tetragonal ordered In$_{0.5}$Al$_{0.5}$N [I$\bar{4}$2d, tetragonal]
functional: GGA-PBEsol
cell volume (16 atoms): 203.3 Å³

rhombohedral Ca$_{3}$Pb$_{2}$Bi$_{2}$O$_{12}$ [R$\bar{3}$, rhombohedral]
functional: r2SCAN+rVV10
volume of the unit cell (hexagonal axes): 807.1 Å³
number of atoms in the cell: 57